Calculated properties

Q: What does DFT-r2SCAN give for AlLaF<sub>6</sub> (R-3m, No. 166)?
A: The total spin moment is 0.00 μB per formula unit.

Q: What does DFT-r2SCAN give for BiRbS<sub>2</sub> (R-3m, No. 166)?
A: The total spin moment is 0.00 μB per formula unit.

Q: What does r²SCAN+rVV10 give for ordoñezite (ZnSb<sub>2</sub>O<sub>6</sub>)?
A: The total spin moment is 0.00 μB per formula unit.

Q: What does DFT-r2SCAN give for MnHgSi (F-43m, No. 216) (remark: not the ground state)?
A: The total spin moment is 4.73 μB per formula unit.

Task: estimate the DFT-PBE result for Au4CoIn2Sn (Pmm2) (remark: another spin order may be lower).
Answer: total spin moment 1.99 μB per formula unit

Task: estimate the DFT-r2SCAN result for In17Mo2TcSbO36 (P1) (remark: the magnetic order is undecided).
Answer: total spin moment 3.00 μB per formula unit

Q: What does DFT-r2SCAN give for MnMo<sub>5</sub> (Cmmm, No. 65)?
A: The total spin moment is 2.24 μB per formula unit.

Q: What does r²SCAN+rVV10 give for MnVF<sub>6</sub> (R-3, No. 148) (remark: not the ground state)?
A: The total spin moment is 3.92 μB per formula unit.

Q: What does DFT-r2SCAN give for TaFe<sub>3</sub>Na<sub>2</sub>O<sub>8</sub> (C2/m, No. 12) (remark: another spin order may be lower)?
A: The total spin moment is 5.00 μB per formula unit.

Task: estimate the MVS result for CdZnPt<sub>8</sub>Co<sub>2</sub> (I4/mmm, No. 139) (remark: another spin order may be lower).
Answer: total spin moment 6.11 μB per formula unit

Q: What does DFT-PBEsol give for Hf<sub>4</sub>CuBi<sub>2</sub>S<sub>11</sub>Cl (P2<sub>1</sub>/m, No. 11)?
A: The total spin moment is 0.00 μB per formula unit.

Q: What does r²SCAN+rVV10 give for CuLa<sub>2</sub>SbSe<sub>5</sub> (Pnma, No. 62)?
A: The total spin moment is 0.00 μB per formula unit.

Task: estimate the DFT-HSE06 result for RbCrSe2O8 (P-3) (remark: other calculations of this phase find no net moment).
Answer: total spin moment 3.0 μB per formula unit

Task: estimate the DFT-r2SCAN result for Fe<sub>2</sub>SrO<sub>4</sub> (Cmc2<sub>1</sub>, No. 36).
Answer: total spin moment 0.00 μB per formula unit

Task: estimate the DFT-r2SCAN result for Ta<sub>2</sub>Zn<sub>2</sub>NaF<sub>15</sub> (R-3c, No. 167).
Answer: total spin moment 0.00 μB per formula unit

Q: What does DFT-r2SCAN give for SnUPa<sub>2</sub> (P4/mmm, No. 123)?
A: The total spin moment is 0.00 μB per formula unit.